We ran r2SCAN on MgAgAl3 (#2) and found that its unit cell volume is 178.2 Å³, its number of atoms in the cell is 10 and its volume per atom is 17.82 Å³. We ran MACE-MPA-0 (machine-learned potential) on FeOF (P41212) (remark: not the ground state) and found that its unit cell volume is 149.2 Å³, its number of atoms in the cell is 12 and its volume per atom is 12.43 Å³. When NbNi3Se5 (P3m1) is calculated with r2SCAN+rVV10, the unit cell volume (9 atoms) is 158.5 Å³. We ran PBE on LiY2Si2 (#127) and found that its unit cell volume (10 atoms) is 214.2 Å³. We ran HSE06+D3 on LiAlP2Se6 (P-31c) and found that its unit cell volume is 429.8 Å³, its number of atoms in the cell is 20 and its volume per atom is 21.49 Å³. When CuLi2Sn (#225) is calculated with PBE, the unit cell volume (Z = 4) is 252.6 Å³. We ran HSE06 on NaCl-type LaP and found that its unit cell volume is 221.9 Å³ and its number of formula units Z is 4. We ran PBEsol on B20 CrSi and found that its unit cell volume is 94.07 Å³ and its number of atoms in the cell is 8. When RuPt (#123) is calculated with vdW-DF3-opt2, the unit cell volume is 28.79 Å³ and the number of formula units Z is 1. When HfCo3Si2 (#191) is calculated with r2SCAN, the unit cell volume (6 atoms) is 74.46 Å³ and the volume per atom is 12.41 Å³. When AgAlCr4Te8 (#216) is calculated with r2SCAN, the unit cell volume is 1524 Å³, the number of atoms in the cell is 56 and the volume per atom is 27.22 Å³. We ran PET-OMAD-S+D3(BJ) (machine-learned potential) on TaNb2VO10 (#8) and found that its unit cell volume (Z = 2) is 359.9 Å³. When AlPS2Se2 (#1) is calculated with LDA, the unit cell volume is 136.2 Å³, the number of formula units Z is 1 and the volume per atom is 22.70 Å³. When BaCa14Y (#38) is calculated with r2SCAN, the unit cell volume is 1392 Å³ and the number of formula units Z is 2. We ran PET-OMat-S (machine-learned potential) on Sc2CuC2 (C2/m) and found that its unit cell volume (20 atoms) is 270.6 Å³. We ran PBEsol on Co2WSi3 (P-4m2) and found that its unit cell volume (6 atoms) is 79.95 Å³. When B3AlP3As (#25) is calculated with GFN1-xTB (tight binding), the unit cell volume (8 atoms) is 114.3 Å³. We ran MACE-MPA-0 (machine-learned potential) on rock-salt HfN and found that its unit cell volume (8 atoms) is 93.18 Å³ and its volume per atom is 11.65 Å³. When CsLiS (#166) is calculated with mBEEF, the unit cell volume (hexagonal axes, Z = 6) is 557.0 Å³. When GdScCCl2 (#156) is calculated with r2SCAN+rVV10, the unit cell volume (5 atoms) is 101.1 Å³. When Y2Ga3N5 (Immm) is calculated with PBEsol, the unit cell volume (Z = 2) is 232.1 Å³. We ran rSCAN on BaPbCa2SbBiS (I4mm) and found that its unit cell volume (Z = 2) is 482.2 Å³. We ran r2SCAN on Ca2SbF4 (#166) and found that its unit cell volume (hexagonal axes) is 719.9 Å³ and its number of formula units Z is 6. When GeSiSe3 (#12) is calculated with r2SCAN+rVV10, the unit cell volume (Z = 4) is 504.4 Å³ and the volume per atom is 25.22 Å³. When W2Mo2TcN3 (#156) is calculated with PBEsol, the unit cell volume (8 atoms) is 89.84 Å³ and the volume per atom is 11.23 Å³. We ran r2SCAN on SnTiSi2O8 (Cmmm) and found that its unit cell volume is 227.2 Å³ and its number of atoms in the cell is 24. When SrCa2Zn2 (#65) is calculated with r2SCAN, the unit cell volume (Z = 2) is 317.6 Å³ and the volume per atom is 31.76 Å³. We ran PET-OMat-S (machine-learned potential) on hcp Mg (P63/mmc) and found that its unit cell volume is 45.34 Å³ and its number of atoms in the cell is 2. When CaAg11Al (C2/m) is calculated with r2SCAN, the unit cell volume is 485.2 Å³ and the number of formula units Z is 2. We ran PBE on YTiC4 (Pmmm) and found that its unit cell volume (Z = 1) is 57.69 Å³. When Ca2P2O7 (#12) is calculated with PBEsol, the unit cell volume is 286.2 Å³ and the number of formula units Z is 2. We ran PBEsol on Co4Ni4AsP3 (I4mm) and found that its unit cell volume is 266.9 Å³ and its number of atoms in the cell is 24.